When trigonal LaMgIrO6 (P312, no. 149) is calculated with r²SCAN, the field gradient Vzz (La) is -6.70 ×10²¹ V/m², the field gradient's asymmetry (La) is 0.00, the quadrupole coupling size (La) is 33.3 MHz, the highest NQR line (La) is 7.15 MHz, the field gradient Vzz (Mg) is 0.28 ×10²¹ V/m² and the field gradient's asymmetry (Mg) is 0.00. When tetragonal AlNbO4 (I41md, no. 109) is calculated with HSE12s, the lowest optical phonon at the zone centre (negative if imaginary) is 96.33 cm⁻¹. When hexagonal Sc5Pd9Si7 (P-6, no. 174) is calculated with r²SCAN, the shear modulus is 68.0 GPa, the Young's modulus is 177 GPa, the Poisson ratio is 0.30, the density is 6.86 g/cm³, the hydrostatic bulk modulus is 150 GPa and the universal anisotropy index is 0.16. When orthorhombic Zr2Se3S (Pmn21, no. 31) is calculated with r2SCAN+rVV10, the rms displacement at 298 K (S, a) is 0.086 Å, the rms displacement at 298 K (S, b) is 0.093 Å and the rms displacement at 298 K (S, c) is 0.099 Å.